{"formula": "Pt3S4Te2", "sg": "C2/m", "xc": "PBEsol", "unit-cell volume (Z = 2) [Å³]": 368.0}
{"formula": "TaRu", "sg": "P2/m", "xc": "r2SCAN", "unit-cell volume (Z = 6) [Å³]": 189.4}
{"formula": "rubidium hexafluoroarsenate (RbAsF₆)", "sg": "#148", "xc": "LDA", "unit cell volume (hexagonal axes, 24 atoms) [Å³]": 319.6}
{"formula": "Ca₂Pt₄Si₃Ta", "sg": "#115", "xc": "rev-vdW-DF2", "unit cell volume [Å³]": 181.2, "number of atoms in the cell": 10, "volume per atom [Å³]": 18.12}
{"formula": "1T-niobium diselenide", "sg": "#164", "xc": "GFN1-xTB (tight binding)", "cell volume V (Z = 1) [Å³]": 51.87}
{"formula": "Co₂Ge₂Sr", "sg": "#139", "xc": "PBEsol", "volume of the conventional unit cell [Å³]": 169.4, "number of atoms in the cell": 10, "volume per atom [Å³]": 16.94}
{"formula": "LaO₇TaY₂", "sg": "#63", "xc": "MACE-MPA-0 (machine-learned potential)", "volume of the unit cell (44 atoms) [Å³]": 618.3, "volume per atom [Å³]": 14.05}
{"formula": "GeSe₂Sn", "sg": "#14", "xc": "r2SCAN+rVV10", "volume of the conventional unit cell (16 atoms) [Å³]": 407.9, "volume per atom [Å³]": 25.49}